Ga$_2$Hf$_2$IrMn$_2$Rh [No. 115]
functional: r2SCAN
N(E) within ~0.2 eV of E$_F$: 0.820 states/eV per atom
spin polarisation in the vicinity of the Fermi level: -41.59 %
largest single-site spin moment (m$_{max}$): 3.860 Bohr magnetons